Calculations on SrCoV₃O₈ [R-3m] with PBE+U yield a total spin moment of 0.00 μB per formula unit.